First-principles data

Sc2V3Rh [R-3m] / OFR2 / volume of the conventional unit cell (hexagonal axes): 290.1 Å³ / number of atoms in the cell: 18
GeIr3Mn3Si2Zr3 [Imm2] / DFT (PBEsol) / volume of the conventional unit cell: 341.6 Å³ / number of atoms in the cell: 24
α-magnesium bismuthide [P-3m1] / DFT (r2SCAN) / volume of the conventional unit cell: 140.1 Å³ / number of formula units Z: 1
Al3B2 [P3] / DFT (r2SCAN) / volume of the conventional unit cell (Z = 15): 915.8 Å³